Calculations on SrMgAsF (space group P4/nmm, tetragonal) with r2SCAN meta-GGA yield a vibrational entropy (50 K) of 11.2 J/(mol K), a vibrational entropy (100 K) of 38.8 J/(mol K), a vibrational entropy (200 K) of 88.4 J/(mol K), a vibrational entropy (298 K) of 123.6 J/(mol K), a vibrational entropy (600 K) of 190.4 J/(mol K) and a vibrational entropy (1000 K) of 240.8 J/(mol K).

Calculations on PbRuO3 (lead ruthenium oxide) (space group Pnma, orthorhombic) (2 GPa) with PBEsol+DMFT yield an electronic heat capacity coefficient γ of 22.665 mJ/(mol K²).

Calculations on Ca5Pb3Zr8O24 (space group Pmc21) (element: Pb) with a learned potential, harmonic, on a structure that the potential relaxed and DFT didn't yield a ratio of the lowest phonon gap's upper edge to its lower (1 if there is no gap) by a learned potential of 1.14, a zero-point energy by a learned potential of 58.4 meV per atom, a vibrational entropy at 298 K by a learned potential of 888 J/(mol K), a mean frequency of Pb's vibrations by a learned potential of 79 cm⁻¹ and a root-mean-square displacement of Pb along one axis at 298 K by a learned potential of 0.097 Å.

Calculations on WMo3O8 (space group Immm) (on the lattice of WTi3O8) with PBEsol+DMFT yield an electronic heat capacity coefficient γ of 28.55 mJ/(mol K²).

With GGA-PBEsol, we obtain for B2 YZn (space group Pm-3m, cubic) (2 GPa) a mean linear thermal expansion coefficient at 300 K of 11.03 10⁻⁶/K, a mean Grüneisen parameter at 300 K of 1.252, a heat capacity at constant pressure at 300 K of 50.44 J/(mol K) and an entropy at 298.15 K of 82.18 J/(mol K).

Calculations on SrCa5V4O14 (strontium calcium vanadium oxide) (space group Amm2, orthorhombic) with PBEsol+DMFT yield an electronic heat capacity coefficient γ of 28.87 mJ/(mol K²).

With PBEsol+DMFT, we obtain for Ta8Co (space group I4/mmm) (-1% biaxial strain in the (001) plane) an electronic heat capacity coefficient γ of 19.197 mJ/(mol K²).

Calculations on TlH2TeBr8 (space group P-1, triclinic) with r²SCAN+rVV10 yield an energy above hull of 72 meV/atom, a cohesive energy of 2.15 eV/atom, a states at Fermi level of 0.33 per eV per atom, an unenhanced Sommerfeld coefficient of 9.4 mJ/(mol K²), a density of 4.48 g/cm³ and a formation energy with spin-orbit coupling of -0.352 eV/atom.

Calculations on intermetallic Hf3Cu4Sn4 (space group I-42m, tetragonal) with r2SCAN meta-GGA yield an energy above hull of 4 meV/atom, a cohesive energy of 4.57 eV/atom, a states at Fermi level of 0.04 per eV per atom, an unenhanced Sommerfeld coefficient of 0.9 mJ/(mol K²), a density of 9.18 g/cm³ and a formation energy with spin-orbit coupling of -0.234 eV/atom.

Calculations on MoRuP2 (space group P63/mmc) with r2SCAN meta-GGA yield an energy above hull of 95 meV/atom, a cohesive energy of 5.25 eV/atom, a states at Fermi level of 0.40 per eV per atom, an unenhanced Sommerfeld coefficient of 3.76 mJ/(mol K²) and a density of 7.54 g/cm³.

Calculations on Li2Ta3N5 (lithium tantalum nitride) (space group C2/m, monoclinic) with r2SCAN meta-GGA yield an energy above hull of 20 meV/atom, a cohesive energy of 6.39 eV/atom, a states at Fermi level of 0.15 per eV per atom, an unenhanced Sommerfeld coefficient of 3.5 mJ/(mol K²), a density of 10.49 g/cm³ and a formation energy with spin-orbit coupling of -1.292 eV/atom.

Calculations on La3O2Se2 (space group C2/m, monoclinic) with r2SCAN meta-GGA yield an energy above hull of 88 meV/atom, a cohesive energy of 6.20 eV/atom, a states at Fermi level of 0.30 per eV per atom, an unenhanced Sommerfeld coefficient of 4.90 mJ/(mol K²) and a density of 6.22 g/cm³.

Calculations on amorphous Si0.85Al0.15O1.925 with r²SCAN+rVV10 (remark: a learned potential made the glass) yield a vibrational entropy at 300 K of 1.68 k_B per atom and a zero-point energy of 103 meV/atom.

Calculations on the intermetallic RhCo2Ni (100) surface (space group I4/mmm, tetragonal) (film 5.4 angstroms in thickness) with PBEsol+DMFT yield an electronic heat capacity coefficient γ of 111.84 mJ/(mol K²).

With r2SCAN meta-GGA, we obtain for intermetallic MnCoGa2 (space group P4/mmm, tetragonal) an energy above hull of 49 meV/atom, a cohesive energy of 3.59 eV/atom, a states at Fermi level of 0.40 per eV per atom, an unenhanced Sommerfeld coefficient of 3.76 mJ/(mol K²) and a density of 8.22 g/cm³.

With r2SCAN meta-GGA, we obtain for intermetallic TiAl5 (space group Cmmm, orthorhombic) an energy above hull of 79 meV/atom, a cohesive energy of 3.99 eV/atom, a states at Fermi level of 0.66 per eV per atom, an unenhanced Sommerfeld coefficient of 9.36 mJ/(mol K²) and a density of 3.21 g/cm³.

With r2SCAN meta-GGA, we obtain for ScTi2NiCu2Al3 (space group Amm2) an energy above hull of 40 meV/atom, a cohesive energy of 4.52 eV/atom, a states at Fermi level of 0.59 per eV per atom, an unenhanced Sommerfeld coefficient of 12.51 mJ/(mol K²) and a density of 5.00 g/cm³.

Calculations on RhZnIn (space group P-62m) with r2SCAN meta-GGA yield an energy above hull of 113 meV/atom, a cohesive energy of 3.43 eV/atom, a states at Fermi level of 0.41 per eV per atom, an unenhanced Sommerfeld coefficient of 2.88 mJ/(mol K²) and a density of 9.39 g/cm³.

With r2SCAN meta-GGA, we obtain for intermetallic Mn3Ni (space group P63/mmc, hexagonal) an energy above hull of 22 meV/atom, a cohesive energy of 3.71 eV/atom, a states at Fermi level of 0.43 per eV per atom, an unenhanced Sommerfeld coefficient of 4.08 mJ/(mol K²) and a density of 7.16 g/cm³.

Calculations on Ca2Tl2N (calcium thallium nitride) (space group P-3m1, trigonal) with r2SCAN meta-GGA yield an energy above hull of 0.0 meV/atom, a cohesive energy of 3.30 eV/atom, a states at Fermi level of 0.30 per eV per atom, an unenhanced Sommerfeld coefficient of 3.50 mJ/(mol K²), a density of 7.07 g/cm³ and a formation energy with spin-orbit coupling of -0.704 eV/atom.

With r²SCAN+rVV10, we obtain for amorphous C–H (89 at.% C and 11 at.% H, 2.505 g/cc) (remark: a learned potential made the glass) a vibrational entropy at 300 K of 0.562 k_B per atom and a zero-point energy of 184 meV/atom.

Calculations on intermetallic Ta3Fe (space group Pm-3n, cubic) with r2SCAN meta-GGA yield an energy above hull of 65 meV/atom, a cohesive energy of 7.12 eV/atom, a states at Fermi level of 0.67 per eV per atom, an unenhanced Sommerfeld coefficient of 6.32 mJ/(mol K²), a density of 15.1 g/cm³ and a formation energy with spin-orbit coupling of 0.014 eV/atom.

With PBEsol+DMFT, we obtain for BaVCoP2 (barium vanadium cobalt phosphide) (space group I-4m2, tetragonal) (lattice fixed to that of SrVCoP2) an electronic heat capacity coefficient γ of 17.935 mJ/(mol K²).

Calculations on amorphous Ge23S39Sb38 with r²SCAN+rVV10 (remark: a learned potential made the glass) yield a vibrational entropy at 300 K of 4.57 k_B per atom and a zero-point energy of 30.3 meV/atom.

Calculations on Pd5Te (space group C2/m) with r2SCAN meta-GGA yield an energy above hull of 21 meV/atom, a cohesive energy of 3.98 eV/atom, a states at Fermi level of 0.67 per eV per atom, an unenhanced Sommerfeld coefficient of 9.48 mJ/(mol K²), a density of 11.3 g/cm³ and a formation energy with spin-orbit coupling of -0.178 eV/atom.

Calculations on L21 ZrCo2Ga ((001) in-plane biaxial strain of -1%) with PBEsol+DMFT yield an electronic heat capacity coefficient γ of 19.632 mJ/(mol K²).

Calculations on a (101)-oriented surface of TiVAs (titanium vanadium arsenide) (space group P4/nmm, tetragonal) (film 9.5 angstroms in thickness) with PBEsol+DMFT yield an electronic heat capacity coefficient γ of 11.157 mJ/(mol K²).

With r2SCAN meta-GGA, we obtain for Sc2SiSe (space group R-3m) an energy above hull of 57 meV/atom, a cohesive energy of 5.13 eV/atom, a states at Fermi level of 0.17 per eV per atom, an unenhanced Sommerfeld coefficient of 1.60 mJ/(mol K²) and a density of 3.96 g/cm³.

Calculations on intermetallic Ni2GaAl (space group P4/mmm, tetragonal) with PET-OMAD-S (machine-learned potential) yield a lowest optical phonon at the zone centre (negative if imaginary) of 154.8 cm⁻¹, a mean linear thermal expansion coefficient at 300 K of 16.34 10⁻⁶/K, a mean Grüneisen parameter at 300 K of 2.335, a heat capacity at constant pressure at 300 K of 95.48 J/(mol K) and an entropy at 298.15 K of 123.96 J/(mol K).

Calculations on CuZnSb2 (copper zinc antimonide) (space group P-3m1, trigonal) with r2SCAN meta-GGA yield an energy above hull of 139 meV/atom, a cohesive energy of 2.55 eV/atom, a states at Fermi level of 0.44 per eV per atom, an unenhanced Sommerfeld coefficient of 4.16 mJ/(mol K²), a density of 7.46 g/cm³ and a formation energy with spin-orbit coupling of 0.067 eV/atom.

With r2SCAN meta-GGA, we obtain for intermetallic Sc3Sn2 (space group P4/mbm, tetragonal) an energy above hull of 111 meV/atom, a cohesive energy of 4.36 eV/atom, a states at Fermi level of 0.96 per eV per atom, an unenhanced Sommerfeld coefficient of 11.35 mJ/(mol K²), a density of 5.19 g/cm³ and a formation energy with spin-orbit coupling of -0.636 eV/atom.

With r2SCAN meta-GGA, we obtain for Hf2MoAg (space group P4/mmm) an energy above hull of 33 meV/atom, a cohesive energy of 5.40 eV/atom, a states at Fermi level of 0.73 per eV per atom, an unenhanced Sommerfeld coefficient of 6.88 mJ/(mol K²), a density of 12.28 g/cm³ and a formation energy with spin-orbit coupling of -0.099 eV/atom.